First-principles data

We ran optPBE-vdW on SrAg₂SnS₃Se in P1 and found that its volume of the conventional unit cell (Z = 1) is 205.1 Å³.
When Cs2Cr2UO9(NO3)2 in P-1 is calculated with r2SCAN, the volume of the conventional unit cell (Z = 2) is 761.6 Å³.
When RbNb3O8 in P21/m is calculated with HSE06, the volume of the conventional unit cell (24 atoms) is 376.8 Å³.
When Hf3MoCN3 in Amm2 is calculated with PBEsol, the volume of the conventional unit cell is 179.6 Å³ and the number of formula units Z is 2.
When tetragonal YC2 in I4/mmm is calculated with PBEsol, the volume of the conventional unit cell (6 atoms) is 80.78 Å³.
When CuRuCoNi in F-43m is calculated with PBEsol, the volume of the conventional unit cell (16 atoms) is 187.2 Å³.
When cubic perovskite BaMoO3 in Pm-3m is calculated with r2SCAN, the volume of the conventional unit cell (Z = 1) is 66.65 Å³ and the volume per atom is 13.33 Å³.
We ran PET-MAD-S 1.6 (machine-learned potential) on ordered Sn₀.₂₅Ge₀.₇₅Te₂ in P4̄ (remark: doubtful: it relaxed to a cell whose proportions differ from the given one's by over 8%) and found that its volume of the conventional unit cell (12 atoms) is 433.9 Å³.
We ran MS-PBEl on Mg₂CdHgSe₄ in I4̄2m and found that its volume of the conventional unit cell is 451.9 Å³ and its number of formula units Z is 2.
We ran r2SCAN on Pd₂Bi₂Sb in R3m and found that its volume of the conventional unit cell (hexagonal axes) is 370.9 Å³, its number of atoms in the cell is 15 and its volume per atom is 24.73 Å³.
We ran r2SCAN+rVV10 on Nb₅S₂ in I4/mmm and found that its volume of the conventional unit cell (Z = 2) is 240.0 Å³.
We ran r2SCAN+rVV10 on PbSc2S4 in Pnma and found that its volume of the conventional unit cell (28 atoms) is 599.8 Å³.